Calculated properties

DFT-r2SCAN predicts that K2NpPuO6 (Fm-3m) has a magnetic moment per formula unit of 0.00 μB. DFT-r2SCAN predicts that Sc5MnAl2C2 (I4/mmm, No. 139) (remark: another spin order may be lower) has a magnetic moment per formula unit of 3.48 μB. DFT-r2SCAN predicts that La2Mn3Cu9P7 (P-6, No. 174) (remark: the magnetic order is undecided) has a magnetic moment per formula unit of 4.8 μB. DFT-PBEsol gives CrFe2Ru (I-4m2) (remark: doubtful) a magnetic moment per formula unit of 0.22 μB. r²SCAN+rVV10 gives CsNaY3(O2)F9 (P-6m2) a magnetic moment per formula unit of 0.00 μB. r²SCAN+rVV10 gives MnW16ReS36 (Pm) a magnetic moment per formula unit of 0.00 μB. DFT-r2SCAN gives Sc5Ni2Sb (I4/mcm, No. 140) a magnetic moment per formula unit of 0.37 μB. DFT-r2SCAN gives CrTa4NbGe6 (P2/m, No. 10) (remark: another spin order may be lower) a magnetic moment per formula unit of 2.88 μB. DFT-PBE predicts that BaMnAu2 (P4/mmm) (remark: another spin order may be lower) has a magnetic moment per formula unit of 4.19 μB. r²SCAN+U predicts that Ni2Fe3F12 (P2, No. 3) has a magnetic moment per formula unit of 10.00 μB. optB86b-vdW predicts that NiC2N2SeS (Cm, No. 8) (remark: another spin order may be lower) has a magnetic moment per formula unit of 2.00 μB. DFT-PBEsol predicts that cobalt monoboride (Pnma, No. 62) has a magnetic moment per formula unit of 0.00 μB. HSE06+D3 gives titanium(II) chloride (P6_3/mmc, No. 194) a magnetic moment per formula unit of 0.00 μB. r²SCAN+rVV10 gives Li2MgCdBi2 (P-4m2, No. 115) a magnetic moment per formula unit of 0.00 μB. DFT-PBEsol gives CaF2-type nickel disilicide a magnetic moment per formula unit of 0.00 μB. DFT-r2SCAN predicts that Zr3Co6Si2 (Im-3m, No. 229) has a magnetic moment per formula unit of 4.71 μB. r²SCAN+rVV10 gives Mg15OsBr6Cl26 (C2/m, No. 12) a magnetic moment per formula unit of 0.00 μB. r²SCAN+rVV10 predicts that VBr3 (Fddd) has a magnetic moment per formula unit of 0.00 μB. WC gives ZnV2O4 (Fd-3m, No. 227) (remark: not the ground state) a magnetic moment per formula unit of 3.91 μB. DFT-PBE predicts that Ir2NiCu (P-6m2, No. 187) (remark: doubtful; another spin order may be lower) has a magnetic moment per formula unit of 1.58 μB. DFT-r2SCAN predicts that SrAg2O2 (I4_1/amd, No. 141) has a magnetic moment per formula unit of 0.00 μB. DFT-HSE06 gives MgZrN2 (R-3m, No. 166) a magnetic moment per formula unit of 0.00 μB. HSE12 gives antiperovskite FeCo3N a magnetic moment per formula unit of 8.13 μB. r²SCAN+rVV10 predicts that CaIn2Sb2 (P63/mmc) has a magnetic moment per formula unit of 0.00 μB.